Simulation summary

Within DFT (r2SCAN), a Sb(Se) center (next to 4 Hg) in orthorhombic MgHg3Se2Te2 (Pmm2) (1/8 substitution) is found to have a substitution energy of 1.21 eV.

A Mn(W) center in hexagonal WO3 (P6/mmm) (1/6 substitution) was studied in WC (remark: doubtful: it includes the strain energy of another functional's geometry), where its substitution energy equals 5.79 eV.

An Al(V) center in CrVO4-type InVO4 (1/6 substitution) was studied in SOGGA (remark: doubtful: it includes the strain energy of another functional's geometry), where its substitution energy equals 4.22 eV.

A F(O) center (next to 3 Ge) in orthorhombic GeSiO4 (Pmmm) (1/32 substitution) was studied in hybrid DFT (HSE06) (remark: doubtful: it includes the strain energy of another functional's geometry), where its substitution energy equals 3.30 eV.

Within SevenNet-0 (machine-learned potential), a H(O) center in tetragonal Ba2ZrSnO6 (I4/mmm) (1/18 substitution) is found to have a substitution energy of 4.17 eV.

Sn substituting for Al in Ti2AgAl3 (R-3m) (1 in 12) was studied in hybrid DFT (HSE06), where its substitution energy equals 0.97 eV.

Within rVV10, a Sb(Se) center (2-fold site) in monoclinic PtTeSe4 (C2/m) (1/24 substitution) is found to have a substitution energy of -0.15 eV.

A Pb(Nb) center in cubic Nb3Ir (Pm-3n) (1/24 substitution) was studied in r²SCAN-L (remark: doubtful: it includes the strain energy of another functional's geometry), where its substitution energy equals 1.83 eV.

A Te(Se) center (site 1 of 3) in monoclinic Hf2Ti2S5Se3 (Pm) (1/6 substitution) was studied in r²SCAN+D3(BJ), where its substitution energy equals 0.88 eV.

Within N12, a Ti(Sn) center in monoclinic Pd6SnTe2 (Cm) (1/4 substitution) (remark: doubtful: it includes the strain energy of another functional's geometry) is found to have a substitution energy of 0.04 eV.

A Sn(Pb) center (site 1 of 4) in monoclinic Pb7S5Se2 (C2/m) (1/21 substitution) was studied in SG4 (remark: doubtful: it includes the strain energy of another functional's geometry), where its substitution energy equals 0.20 eV.

Li substituting for Ga (site 1 of 3) in Sr2Pd3AuGa4 (P-4m2) (1 in 16) was studied in DFT-PBEsol, where its substitution energy equals 0.44 eV.